Computed values

With r2SCAN meta-GGA, we obtain for Na2AcNpO6 (space group P21/c) a nearest neighbours (Np–O) of 2.00 Å, a nearest neighbours (Na–O) of 2.34 Å and a nearest neighbours (Ac–O) of 2.44 Å. With r2SCAN meta-GGA, we obtain for Au2In2Ga (space group P21/m) a nearest neighbours (Au–Ga) of 2.66 Å and a nearest neighbours (Au–In) of 2.71 Å. Calculations on K3CeDy3Se8 (space group R-3m) with r²SCAN+rVV10 yield a nearest neighbours (Ce–Se) of 2.86 Å, a nearest neighbours (Dy–Se) of 2.86 Å and a nearest neighbours (K–Se) of 3.28 Å. Calculations on NbNiSe3 (space group P21/m) with r²SCAN+rVV10 yield a nearest neighbours (Ni–Se) of 2.29 Å and a nearest neighbours (Nb–Se) of 2.47 Å. Calculations on Sr2Pd3Sn2 (space group C2/m) with r2SCAN meta-GGA yield a nearest neighbours (Pd–Sn) of 2.63 Å and a nearest neighbours (Sr–Pd) of 3.31 Å. With r2SCAN meta-GGA, we obtain for Hf2TaIr (space group P4/mmm) a nearest neighbours (Hf–Ir) of 2.83 Å and a nearest neighbours (Hf–Ta) of 2.96 Å. Calculations on TlInGeCl6 (space group P312) with r²SCAN+rVV10 yield a nearest neighbours (In–Cl) of 2.53 Å, a nearest neighbours (Ge–Cl) of 2.67 Å and a nearest neighbours (Tl–Cl) of 3.15 Å. Calculations on Zr6Zn2In (space group Immm) with r2SCAN meta-GGA yield a nearest neighbours (Zn–Zn) of 2.45 Å, a nearest neighbours (Zr–Zn) of 2.74 Å, a nearest neighbours (Zn–In) of 3.00 Å and a nearest neighbours (Zr–In) of 3.07 Å. With r2SCAN meta-GGA, we obtain for CsNpVO6 (space group Imma) a nearest neighbours (V–O) of 1.82 Å, a nearest neighbours (Np–O) of 2.03 Å and a nearest neighbours (Cs–O) of 3.20 Å. With r2SCAN meta-GGA, we obtain for WMnFe4 (space group F-43m) a nearest neighbours (Fe–Fe) of 2.37 Å, a nearest neighbours (Mn–Fe) of 2.78 Å and a nearest neighbours (W–Fe) of 2.78 Å. Calculations on Fe2V4O13 (space group P21/c) with r²SCAN+U yield a nearest neighbours (V–O) of 1.65 Å and a nearest neighbours (Fe–O) of 1.96 Å. Calculations on EuP6N12H4 (space group Fmm2) with r2SCAN meta-GGA yield a nearest neighbours (N–H) of 1.02 Å, a nearest neighbours (P–N) of 1.59 Å and a nearest neighbours (Eu–N) of 2.63 Å. Calculations on MnGeO (space group P1) with r2SCAN meta-GGA yield a nearest neighbours (Ge–O) of 1.89 Å, a nearest neighbours (Mn–O) of 1.99 Å and a nearest neighbours (Ge–Ge) of 2.65 Å. Calculations on PbGa2ZrCl8 (space group P2/m) with r²SCAN+rVV10 yield a nearest neighbours (Zr–Cl) of 2.42 Å, a nearest neighbours (Ga–Cl) of 2.72 Å and a nearest neighbours (Pb–Cl) of 2.85 Å. With r2SCAN meta-GGA, we obtain for PtGaAl4 (space group I41/amd) a nearest neighbours (Pt–Al) of 2.54 Å and a nearest neighbours (Ga–Al) of 2.62 Å. With r2SCAN meta-GGA, we obtain for Hf2ZrAgN (space group P4/mmm) a nearest neighbours (Hf–N) of 2.20 Å, a nearest neighbours (Zr–N) of 2.23 Å and a nearest neighbours (Zr–Ag) of 3.11 Å. With r²SCAN+rVV10, we obtain for C14H20N2O (space group P-1) a nearest neighbours (C–H) of 1.09 Å, a nearest neighbours (C–O) of 1.23 Å and a nearest neighbours (C–N) of 1.36 Å. With r2SCAN meta-GGA, we obtain for CaZr3N4 (space group P63/mmc) a nearest neighbours (Zr–N) of 2.23 Å and a nearest neighbours (Ca–N) of 2.48 Å. With r²SCAN+U, we obtain for Mn2PaF11 (space group C2/c) a nearest neighbours (Mn–F) of 1.72 Å and a nearest neighbours (Pa–F) of 2.18 Å. Calculations on Ti2VMo (space group Fm-3m) with r2SCAN meta-GGA yield a nearest neighbours (Ti–Mo) of 2.74 Å and a nearest neighbours (Ti–V) of 2.74 Å. Calculations on SrPtAl (space group P213) with r2SCAN meta-GGA yield a nearest neighbours (Pt–Al) of 2.44 Å and a nearest neighbours (Sr–Pt) of 3.11 Å. With r²SCAN+U, we obtain for BiMnO4 (space group Cmcm) a nearest neighbours (Mn–O) of 1.67 Å and a nearest neighbours (Bi–O) of 2.30 Å. With r²SCAN+rVV10, we obtain for RbTlSnBr4 (space group I4mm) a nearest neighbours (Sn–Br) of 2.80 Å, a nearest neighbours (Tl–Br) of 3.01 Å and a nearest neighbours (Rb–Br) of 3.30 Å. With r²SCAN+U+rVV10, we obtain for Rb3K3FeBr8 (space group C2/m) a nearest neighbours (Fe–Br) of 2.69 Å, a nearest neighbours (K–Br) of 3.23 Å and a nearest neighbours (Rb–Br) of 3.35 Å. Calculations on LaFeAl3 (space group Pm-3m) with r2SCAN meta-GGA yield a nearest neighbours (Fe–Al) of 2.29 Å and a nearest neighbours (La–Al) of 3.24 Å. With r²SCAN+U, we obtain for MnGaRhO6 (space group P42nm) a nearest neighbours (Mn–O) of 1.89 Å, a nearest neighbours (Rh–O) of 1.93 Å and a nearest neighbours (Ga–O) of 1.95 Å. Calculations on HfIrPtZn (space group F-43m) with r2SCAN meta-GGA yield a nearest neighbours (Hf–Ir) of 2.74 Å, a nearest neighbours (Hf–Pt) of 2.74 Å and a nearest neighbours (Ir–Zn) of 2.74 Å. Calculations on LaMgZn17 (space group R3m) with r2SCAN meta-GGA yield a nearest neighbours (Zn–Zn) of 2.56 Å, a nearest neighbours (Mg–Zn) of 2.98 Å and a nearest neighbours (La–Zn) of 3.18 Å. With r2SCAN meta-GGA, we obtain for Fr3CuF6 (space group P-1) a nearest neighbours (Cu–F) of 1.90 Å and a nearest neighbours (Fr–F) of 2.87 Å. Calculations on ScSAt (space group Pmmn) with r²SCAN+rVV10 yield a nearest neighbours (Sc–S) of 2.55 Å and a nearest neighbours (Sc–At) of 2.97 Å. Calculations on CaScPt2Ga (space group I-4m2) with r2SCAN meta-GGA yield a nearest neighbours (Pt–Pt) of 2.63 Å, a nearest neighbours (Pt–Ga) of 2.64 Å, a nearest neighbours (Sc–Pt) of 2.64 Å and a nearest neighbours (Ca–Pt) of 3.20 Å. With r2SCAN meta-GGA, we obtain for CoNiPd (space group C2/m) a nearest neighbours (Co–Co) of 2.29 Å, a nearest neighbours (Co–Ni) of 2.47 Å and a nearest neighbours (Ni–Pd) of 2.58 Å.